Computed values

Formula & Symmetry & Case & Functional & Isomer shift against α-iron (Fe) [mm/s] & Quadrupole splitting (Fe) [mm/s] & Field gradient Vzz (Fe) [×10²¹ V/m²] & Field gradient's asymmetry (Fe) \\
\hline
C18H10FeN6Pd & Pnnm, No. 58 & 57Fe Mössbauer parameters & r2SCAN+rVV10 & 0.27 & -0.42 & -2.30 & 0.80 \\
Ti8FeCo2 & C2/m, No. 12 & 57Fe Mössbauer parameters & DFT (r2SCAN) & -0.47 & 0.62 & 3.69 & 0.15 \\